triclinic Sr2B5O9(OH)·H2O (#1) was studied in r2SCAN meta-GGA, where its formation energy equals -2.51 eV per atom.
Within r2SCAN with HSE06 band edges, O vacancy in BaZr(PO4)2 (P-3m1) (site 2d at 1/3 2/3 0.05, in the growth that favours it most) (remark: further charges may be stable; The perfect crystal gains by a distortion that a defect or a carrier set off in another calculation, so it is probably unstable at 0 K, and these numbers are for the undistorted form) is found to have a formation energy with Fermi level in mid gap of 0.91 eV.